Zr3RuGa3 in C2/m by r²SCAN → principal component of the electric field gradient at the ruthenium site -3.82 ×10²¹ V/m², Ru-site field-gradient asymmetry parameter 0.57, Ru quadrupolar coupling magnitude 42.5 MHz, max. NQR freq. (Ru) 12.1 MHz
PdHg4 in Im-3m by r²SCAN → principal component of the electric field gradient at the palladium site 0.00 ×10²¹ V/m²
CaW2O2(PO4)2 in Fddd by r²SCAN+U → principal component of the electric field gradient at the calcium site -1.05 ×10²¹ V/m², Ca-site field-gradient asymmetry parameter 0.91, Ca quadrupolar coupling magnitude 1.04 MHz, max. NQR freq. (Ca) 0.203 MHz, principal component of the electric field gradient at the tungsten site -66.1 ×10²¹ V/m², W-site field-gradient asymmetry parameter 0.27
Y4AgGa12 in Im-3m by r²SCAN → principal component of the electric field gradient at the yttrium site 4.67 ×10²¹ V/m², Y-site field-gradient asymmetry parameter 0.00, principal component of the electric field gradient at the silver site 0.00 ×10²¹ V/m²
Ag6NpCl12 in R-3 by r²SCAN+U → principal component of the electric field gradient at the silver site 3.37 ×10²¹ V/m², Ag-site field-gradient asymmetry parameter 0.46
Pt5AgSi in P4/mmm by r²SCAN → principal component of the electric field gradient at the silver site 1.51 ×10²¹ V/m², Ag-site field-gradient asymmetry parameter 0.00, Si-site field-gradient asymmetry parameter 0.00
K2TlSnBr6 in P21/c by r²SCAN+rVV10 → principal component of the electric field gradient at the potassium site -0.87 ×10²¹ V/m², K-site field-gradient asymmetry parameter 0.94, K quadrupolar coupling magnitude 1.27 MHz, max. NQR freq. (K) 0.724 MHz, principal component of the electric field gradient at the thallium site 2.57 ×10²¹ V/m², Tl-site field-gradient asymmetry parameter 0.64
AcB2O4I in P-1 by r²SCAN → principal component of the electric field gradient at the actinium site -21.9 ×10²¹ V/m², Ac-site field-gradient asymmetry parameter 0.57, principal component of the electric field gradient at the iodine site 15.3 ×10²¹ V/m², I-site field-gradient asymmetry parameter 0.90, I quadrupolar coupling magnitude 254 MHz, max. NQR freq. (I) 68.4 MHz
Cd2PtBr8 in C2/m by r²SCAN+rVV10 → principal component of the electric field gradient at the cadmium site 9.11 ×10²¹ V/m², Cd-site field-gradient asymmetry parameter 0.25
CsK2TaTe4 in I-42m by r²SCAN+rVV10 → principal component of the electric field gradient at the cesium site -8.73 ×10²¹ V/m², Cs-site field-gradient asymmetry parameter 0.00, Cs quadrupolar coupling magnitude 0.724 MHz, max. NQR freq. (Cs) 0.155 MHz, principal component of the electric field gradient at the potassium site -2.25 ×10²¹ V/m², K-site field-gradient asymmetry parameter 0.27
La3Au3Si2 in Cmcm by r²SCAN → principal component of the electric field gradient at the silicon site 2.32 ×10²¹ V/m², Si-site field-gradient asymmetry parameter 0.93
TiRuRhPt in Pmmm by r²SCAN → principal component of the electric field gradient at the rhodium site -2.62 ×10²¹ V/m², Rh-site field-gradient asymmetry parameter 0.64
RaGaSiH in P3m1 by r²SCAN → principal component of the electric field gradient at the radium site 1.90 ×10²¹ V/m², Ra-site field-gradient asymmetry parameter 0.00, principal component of the electric field gradient at the gallium site 3.80 ×10²¹ V/m², Ga-site field-gradient asymmetry parameter 0.00, Ga quadrupolar coupling magnitude 15.7 MHz, max. NQR freq. (Ga) 7.86 MHz
Tl2NpF6 in Cmcm by r²SCAN+U → principal component of the electric field gradient at the thallium site -2.11 ×10²¹ V/m², Tl-site field-gradient asymmetry parameter 0.58
C2H6AlCl3Te in Pbcm by r²SCAN+rVV10 → principal component of the electric field gradient at the tellurium site -52.5 ×10²¹ V/m², Te-site field-gradient asymmetry parameter 0.59
CoRuIr2O8 in Cmmm by r²SCAN+U → principal component of the electric field gradient at the cobalt site -10.9 ×10²¹ V/m², Co-site field-gradient asymmetry parameter 0.03, Co quadrupolar coupling magnitude 110 MHz, max. NQR freq. (Co) 23.7 MHz, principal component of the electric field gradient at the ruthenium site 11.1 ×10²¹ V/m²
NiAlON in P4/nmm by r²SCAN → principal component of the electric field gradient at the nickel site -5.21 ×10²¹ V/m², Ni-site field-gradient asymmetry parameter 0.00, Ni quadrupolar coupling magnitude 20.4 MHz, max. NQR freq. (Ni) 10.2 MHz, principal component of the electric field gradient at the aluminum site -2.61 ×10²¹ V/m², Al-site field-gradient asymmetry parameter 0.00
Pd8Sn2Se in C2/m by r²SCAN → principal component of the electric field gradient at the tin site -6.15 ×10²¹ V/m², Sn-site field-gradient asymmetry parameter 0.69, principal component of the electric field gradient at the selenium site 4.54 ×10²¹ V/m², Se-site field-gradient asymmetry parameter 0.70
CaPtZn2Si in Imm2 by r²SCAN → principal component of the electric field gradient at the calcium site -0.13 ×10²¹ V/m², Ca-site field-gradient asymmetry parameter 0.55, Ca quadrupolar coupling magnitude 0.126 MHz, max. NQR freq. (Ca) 0.026 MHz, principal component of the electric field gradient at the silicon site -1.08 ×10²¹ V/m², Si-site field-gradient asymmetry parameter 0.42
CoIr2Ge4 in C2/m by r²SCAN → principal component of the electric field gradient at the cobalt site -1.89 ×10²¹ V/m², Co-site field-gradient asymmetry parameter 0.65, Co quadrupolar coupling magnitude 19.2 MHz, max. NQR freq. (Co) 3.93 MHz
Mg3PdZn2 in P4/mmm by r²SCAN → principal component of the electric field gradient at the palladium site 0.81 ×10²¹ V/m², Pd-site field-gradient asymmetry parameter 0.00, Pd quadrupolar coupling magnitude 12.9 MHz, max. NQR freq. (Pd) 3.88 MHz, principal component of the electric field gradient at the zinc site -0.65 ×10²¹ V/m², Zn-site field-gradient asymmetry parameter 0.00
Sc3Rh2IrSn3 in P-62m by r²SCAN → principal component of the electric field gradient at the scandium site 0.74 ×10²¹ V/m², Sc-site field-gradient asymmetry parameter 0.49, Sc quadrupolar coupling magnitude 3.94 MHz, max. NQR freq. (Sc) 0.824 MHz, principal component of the electric field gradient at the rhodium site 15.9 ×10²¹ V/m², Rh-site field-gradient asymmetry parameter 0.00
Sr6Sn2NF in Fm-3m by r²SCAN+rVV10 → principal component of the electric field gradient at the fluorine site 0.00 ×10²¹ V/m²
Rb3Bi2SbTe6 in C2/m by r²SCAN+rVV10 → principal component of the electric field gradient at the bismuth site 1.34 ×10²¹ V/m², Bi-site field-gradient asymmetry parameter 0.03, Bi quadrupolar coupling magnitude 13.7 MHz, max. NQR freq. (Bi) 2.29 MHz, principal component of the electric field gradient at the antimony site 0.74 ×10²¹ V/m², Sb-site field-gradient asymmetry parameter 0.03
CoMoPoO6 in P21212 by r²SCAN+U+rVV10 → principal component of the electric field gradient at the cobalt site -6.25 ×10²¹ V/m², Co-site field-gradient asymmetry parameter 0.47, Co quadrupolar coupling magnitude 63.5 MHz, max. NQR freq. (Co) 13.3 MHz, principal component of the electric field gradient at the molybdenum site -11.3 ×10²¹ V/m², Mo-site field-gradient asymmetry parameter 0.19
NbRu3Al2 in P4/mmm by r²SCAN → principal component of the electric field gradient at the niobium site 1.96 ×10²¹ V/m², Nb-site field-gradient asymmetry parameter 0.00, Nb quadrupolar coupling magnitude 15.2 MHz, max. NQR freq. (Nb) 2.53 MHz, principal component of the electric field gradient at the aluminum site -0.37 ×10²¹ V/m², Al-site field-gradient asymmetry parameter 0.00
CsRh3S5 in C2/m by r²SCAN → principal component of the electric field gradient at the cesium site -11.0 ×10²¹ V/m², Cs-site field-gradient asymmetry parameter 0.48, Cs quadrupolar coupling magnitude 0.912 MHz, max. NQR freq. (Cs) 0.191 MHz
NaMn(SeO4)2 in C2/m by r²SCAN → principal component of the electric field gradient at the sodium site -1.05 ×10²¹ V/m², Na-site field-gradient asymmetry parameter 0.45, Na quadrupolar coupling magnitude 2.63 MHz, max. NQR freq. (Na) 1.36 MHz, principal component of the electric field gradient at the manganese site 5.94 ×10²¹ V/m², Mn-site field-gradient asymmetry parameter 0.11
LaSc3 in Imm2 by r²SCAN → principal component of the electric field gradient at the lanthanum site -6.93 ×10²¹ V/m², La-site field-gradient asymmetry parameter 0.94, La quadrupolar coupling magnitude 34.5 MHz, max. NQR freq. (La) 6.70 MHz
Ta2AlB6 in P6/mmm by r²SCAN → principal component of the electric field gradient at the tantalum site 7.15 ×10²¹ V/m², Ta-site field-gradient asymmetry parameter 0.00, Ta quadrupolar coupling magnitude 548 MHz, max. NQR freq. (Ta) 118 MHz, principal component of the electric field gradient at the aluminum site 0.79 ×10²¹ V/m², Al-site field-gradient asymmetry parameter 0.00
YSbTe in I4/mmm by r²SCAN+rVV10 → principal component of the electric field gradient at the yttrium site 0.80 ×10²¹ V/m², Y-site field-gradient asymmetry parameter 0.00, principal component of the electric field gradient at the antimony site -41.2 ×10²¹ V/m², Sb-site field-gradient asymmetry parameter 0.15, Sb quadrupolar coupling magnitude 540 MHz, max. NQR freq. (Sb) 161 MHz
Y6Ge3TeSe2 in C2/m by r²SCAN+rVV10 → principal component of the electric field gradient at the tellurium site -3.01 ×10²¹ V/m², Te-site field-gradient asymmetry parameter 0.78, principal component of the electric field gradient at the selenium site -1.57 ×10²¹ V/m², Se-site field-gradient asymmetry parameter 0.55